First-principles data

an index that was given by hand gives Bi4AsO4Te (Cmmm) (gap: HSE06) (remark: with an index that was given by hand) a mask-induced best-focus difference between two pitches of 6.0 nm, a thickness giving an optical density (OD) of 3 at a wavelength of 193 nm of 54 nm, a contrast for dense lines and spaces on the mask of 96.1 %, a film refractive index at 193 nm of 1.90 and a thin-film extinction coefficient (k) at λ = 193 nm of 1.97.